First-principles data

LiSr3Tl (Cmcm) | r2SCAN | ω_p,mid/ω_p,max (principal values) 0.90 | solar absorptance of a flat surface 42 % | T_vis (daylight, 200 nm thick film) 0.00 % | −ε′/ε″ (555 nm) 0.36 | reflectance R at λ = 555 nm 46 % | reflectivity difference ΔR between polarisations at λ = 555 nm 8 points